r²SCAN predicts that zinc silicate-III has a mean LO-phonon energy E_LO of 66 meV, an ε_∞ (polaron model input) of 3.00 and a static relative permittivity ε_s entering the polaron model of 6.5.